Calculated properties

HfWRuC [P6̄m2]; PET-MAD-S 1.6 (machine-learned potential); elastic constant C44 70.77 GPa; Poisson's ratio (Hill average) 0.310; longitudinal speed of sound in a polycrystal 5.203 km/s; transverse speed of sound in a polycrystal 2.728 km/s; elastic Debye temperature 379.0 K
Ba₂N [R3̄m], +3% (0001) biaxial strain; DFT (LDA); density of states within about 0.2 eV of the Fermi level 0.653 states/eV per atom; mean Fermi velocity 2.739 10⁵ m/s